Simulation summary

- calcium rhodium antimonide (CaRhSb2) in R3m, no. 160: r2SCAN+rVV10 states at the Fermi level per eV per atom of its element (Ca 3d) 0.26, states at the Fermi level per eV per atom of its element (Rh 4d) 0.32, states at the Fermi level per eV per atom of its element (Sb 5s) 0.020, states at the Fermi level per eV per atom of its element (Sb 5p) 0.42
- intermetallic RhPd3Pt4 in Immm, no. 71: DFT (r2SCAN) states at the Fermi level per eV per atom of its element (Rh 4d) 1.44, states at the Fermi level per eV per atom of its element (Pd 4d) 1.17, states at the Fermi level per eV per atom of its element (Pt 5d) 0.96
- Ag2TeO4 in Pbam, no. 55: DFT (r2SCAN) states at the Fermi level per eV per atom of its element (Ag 4d) 0.064, states at the Fermi level per eV per atom of its element (Te 5s) 0.001, states at the Fermi level per eV per atom of its element (Te 5p) 0.001, states at the Fermi level per eV per atom of its element (O 2p) 0.028
- titanium gallium silicide (Ti5Ga2Si2) in Cmce, no. 64: DFT (r2SCAN) states at the Fermi level per eV per atom of its element (Ti 3d) 1.08, states at the Fermi level per eV per atom of its element (Ga 4s) 0.024, states at the Fermi level per eV per atom of its element (Ga 4p) 0.21, states at the Fermi level per eV per atom of its element (Si 3p) 0.061